DFT results

Crystal; Space group; experimental value; Theory; Result
orthorhombic AlFeO3; -; -; r²SCAN+U shifted to the HSE06 gap; "static refractive index n(0) 2.00; high-frequency dielectric constant ε∞ 4.00; RI at 589 nm 2.07; Δn (long-wavelength limit) 0.038; birefringence (λ = 589 nm) 0.043; Vd 19"
OsPr3O7; Cmcm; -; r²SCAN shifted to the HSE06 gap; "static refractive index n(0) 2.22; high-frequency dielectric constant ε∞ 4.91; RI at 589 nm 2.34; Δn (long-wavelength limit) 0.093; birefringence (λ = 589 nm) 0.185; threshold energy for direct absorption of 1 per micrometer 2.62 eV"
BiTeBr; P3m1; -; r²SCAN+rVV10 shifted to the HSE06 gap; "static refractive index n(0) 3.14; high-frequency dielectric constant ε∞ 9.83; RI at 589 nm 3.83; Δn (long-wavelength limit) 0.271; birefringence (λ = 589 nm) 0.556; threshold energy for direct absorption of 1 per micrometer 1.94 eV"
CoHfBr6; P-31c; -; r²SCAN+U+rVV10 shifted to the HSE06 gap; "static refractive index n(0) 2.05; high-frequency dielectric constant ε∞ 4.19; RI at 589 nm 2.12; Δn (long-wavelength limit) 0.048; birefringence (λ = 589 nm) 0.058; Vd 19"
K7O2BrCl2; I4/mmm; -; r²SCAN+rVV10 shifted to the HSE06 gap; "static refractive index n(0) 1.59; high-frequency dielectric constant ε∞ 2.53; RI at 589 nm 1.65; Δn (long-wavelength limit) 0.016; birefringence (λ = 589 nm) 0.003; threshold energy for direct absorption of 1 per micrometer 2.31 eV"
VMnMg14O16; Pmmm; -; r²SCAN+U shifted to the HSE06 gap; "static refractive index n(0) 1.76; high-frequency dielectric constant ε∞ 3.10; RI at 589 nm 1.78; Δn (long-wavelength limit) 0.022; birefringence (λ = 589 nm) 0.028; Vd 46"
BiGd3O3; C2/m; -; r²SCAN shifted to the HSE06 gap; "static refractive index n(0) 3.15; high-frequency dielectric constant ε∞ 9.95; RI at 589 nm 3.58; Δn (long-wavelength limit) 0.821; birefringence (λ = 589 nm) 0.910; threshold energy for direct absorption of 1 per micrometer 0.96 eV"
FrSeH; I4/m; -; r²SCAN+rVV10 shifted to the HSE06 gap; "static refractive index n(0) 1.97; high-frequency dielectric constant ε∞ 3.87; RI at 589 nm 2.04; Δn (long-wavelength limit) 0.074; birefringence (λ = 589 nm) 0.087; Vd 19"
poitevinite (CuSO4·H2O); -; -; r²SCAN+rVV10 shifted to the HSE06 gap; "static refractive index n(0) 1.68; high-frequency dielectric constant ε∞ 2.82; RI at 589 nm 1.70; Δn (long-wavelength limit) 0.076; birefringence (λ = 589 nm) 0.085; Vd 40"
β-lithium vanadyl arsenate; -; -; r²SCAN+U shifted to the HSE06 gap; "static refractive index n(0) 1.89; high-frequency dielectric constant ε∞ 3.56; RI at 589 nm 1.93; Δn (long-wavelength limit) 0.176; birefringence (λ = 589 nm) 0.193; Vd 33"
C4H14N2O16Se6Zn2; P-1; -; r²SCAN+rVV10 shifted to the HSE06 gap; "static refractive index n(0) 1.80; high-frequency dielectric constant ε∞ 3.25; RI at 589 nm 1.83; Δn (long-wavelength limit) 0.094; birefringence (λ = 589 nm) 0.103; Vd 39"
cubic K2SnCl6; Fm-3m; refractive index 1.6717 (single crystal, at 486.1 nm); r²SCAN+rVV10 shifted to the HSE06 gap; "static refractive index n(0) 1.74; high-frequency dielectric constant ε∞ 3.01; RI at 589 nm 1.77; Vd 35; threshold energy for direct absorption of 1 per micrometer 4.27 eV; calculated optical absorption onset relative to Eg 0.55 eV"
CrTl2K2Cl6; C2/m; -; r²SCAN+U+rVV10 shifted to the HSE06 gap; "static refractive index n(0) 1.75; high-frequency dielectric constant ε∞ 3.08; RI at 589 nm 1.79; Δn (long-wavelength limit) 0.038; birefringence (λ = 589 nm) 0.044; Vd 31"
Ca2Mn(AsO4)2·2H2O; P-1; refractive index 1.701 (parabrandtite, at 589 nm, least principal value); r²SCAN+U shifted to the HSE06 gap; "static refractive index n(0) 1.72; high-frequency dielectric constant ε∞ 2.95; RI at 589 nm 1.74; Δn (long-wavelength limit) 0.015; birefringence (λ = 589 nm) 0.015; Vd 53"
C8H8INO4S; P-1; -; r²SCAN+rVV10 shifted to the HSE06 gap; "static refractive index n(0) 1.79; high-frequency dielectric constant ε∞ 3.21; RI at 589 nm 1.84; Δn (long-wavelength limit) 0.374; birefringence (λ = 589 nm) 0.421; Vd 24"
VAl3Mg2S8; R-3m; -; r²SCAN shifted to the HSE06 gap; "static refractive index n(0) 2.26; high-frequency dielectric constant ε∞ 5.11; RI at 589 nm 2.36; Δn (long-wavelength limit) 0.079; birefringence (λ = 589 nm) 0.114; threshold energy for direct absorption of 1 per micrometer 2.47 eV"
DyPmK2S4; P2/m; -; r²SCAN+rVV10 shifted to the HSE06 gap; "static refractive index n(0) 2.17; high-frequency dielectric constant ε∞ 4.71; RI at 589 nm 2.28; Δn (long-wavelength limit) 0.113; birefringence (λ = 589 nm) 0.143; Vd 14"
Ag2Co3P4O14; P-1; -; r²SCAN+U shifted to the HSE06 gap; "static refractive index n(0) 1.77; high-frequency dielectric constant ε∞ 3.14; RI at 589 nm 1.79; Δn (long-wavelength limit) 0.032; birefringence (λ = 589 nm) 0.034; Vd 50"
Rb3Sm(BO3)2; P-3m1; -; r²SCAN shifted to the HSE06 gap; "static refractive index n(0) 1.65; high-frequency dielectric constant ε∞ 2.72; RI at 589 nm 1.67; Δn (long-wavelength limit) 0.042; birefringence (λ = 589 nm) 0.045; Vd 54"
Ag2SrBaP2; P-3m1; -; r²SCAN+rVV10 shifted to the HSE06 gap; "static refractive index n(0) 3.22; high-frequency dielectric constant ε∞ 10.4; RI at 589 nm 4.13; Δn (long-wavelength limit) 0.463; birefringence (λ = 589 nm) 0.380; threshold energy for direct absorption of 1 per micrometer 1.12 eV"
Fr2LiBiBr6; Fm-3m; -; r²SCAN+rVV10 shifted to the HSE06 gap; "static refractive index n(0) 2.01; high-frequency dielectric constant ε∞ 4.04; RI at 589 nm 2.09; Vd 16; threshold energy for direct absorption of 1 per micrometer 4.10 eV; calculated optical absorption onset relative to Eg 0.42 eV"
NaICl2; R-3m; -; r²SCAN+rVV10 shifted to the HSE06 gap; "static refractive index n(0) 1.87; high-frequency dielectric constant ε∞ 3.51; RI at 589 nm 1.95; Δn (long-wavelength limit) 0.702; birefringence (λ = 589 nm) 0.824; threshold energy for direct absorption of 1 per micrometer 3.25 eV"
AgGeSbO5; C2/c; -; r²SCAN shifted to the HSE06 gap; "static refractive index n(0) 1.91; high-frequency dielectric constant ε∞ 3.64; RI at 589 nm 1.96; Δn (long-wavelength limit) 0.028; birefringence (λ = 589 nm) 0.037; threshold energy for direct absorption of 1 per micrometer 2.97 eV"
AuHgSe; C2/m; -; r²SCAN+rVV10 shifted to the HSE06 gap; "static refractive index n(0) 3.41; high-frequency dielectric constant ε∞ 11.6; RI at 589 nm 4.21; Δn (long-wavelength limit) 0.860; birefringence (λ = 589 nm) 1.999; threshold energy for direct absorption of 1 per micrometer 0.89 eV"
AuCoO2; R-3m; -; r²SCAN+U shifted to the HSE06 gap; "static refractive index n(0) 3.26; high-frequency dielectric constant ε∞ 10.6; RI at 589 nm 4.17; Δn (long-wavelength limit) 0.466; birefringence (λ = 589 nm) 1.082; threshold energy for direct absorption of 1 per micrometer 2.36 eV"
scandium orthotantalate; Pnc2; -; r²SCAN shifted to the HSE06 gap; "static refractive index n(0) 2.10; high-frequency dielectric constant ε∞ 4.40; RI at 589 nm 2.14; Δn (long-wavelength limit) 0.095; birefringence (λ = 589 nm) 0.102; Vd 35"
CsVO2(SeO3); P21; -; r²SCAN shifted to the HSE06 gap; "static refractive index n(0) 1.83; high-frequency dielectric constant ε∞ 3.36; RI at 589 nm 1.88; Δn (long-wavelength limit) 0.046; birefringence (λ = 589 nm) 0.049; Vd 26"
C10H8AgN3O2; P2/c; -; r²SCAN+rVV10 shifted to the HSE06 gap; "static refractive index n(0) 1.85; high-frequency dielectric constant ε∞ 3.42; RI at 589 nm 1.91; Δn (long-wavelength limit) 0.276; birefringence (λ = 589 nm) 0.318; threshold energy for direct absorption of 1 per micrometer 3.25 eV"
NiTe4O12; P1; -; r²SCAN+U shifted to the HSE06 gap; "static refractive index n(0) 2.32; high-frequency dielectric constant ε∞ 5.38; RI at 589 nm 2.68; Δn (long-wavelength limit) 0.178; birefringence (λ = 589 nm) 0.519; threshold energy for direct absorption of 1 per micrometer 1.90 eV"
Na2Ti2Si2O9; Pbcn; refractive index 2.01 (ramsayite, at 589 nm, anisotropic crystal); r²SCAN shifted to the HSE06 gap; "static refractive index n(0) 1.87; high-frequency dielectric constant ε∞ 3.50; RI at 589 nm 1.91; Δn (long-wavelength limit) 0.066; birefringence (λ = 589 nm) 0.073; Vd 30"
VNiNa2F7; Imma; -; r²SCAN+U shifted to the HSE06 gap; "static refractive index n(0) 1.46; high-frequency dielectric constant ε∞ 2.12; RI at 589 nm 1.47; Δn (long-wavelength limit) 0.012; birefringence (λ = 589 nm) 0.012; Vd 66"
Fr3VOF5; I4mm; -; r²SCAN+U shifted to the HSE06 gap; "static refractive index n(0) 1.61; high-frequency dielectric constant ε∞ 2.60; RI at 589 nm 1.63; Δn (long-wavelength limit) 0.104; birefringence (λ = 589 nm) 0.113; Vd 60"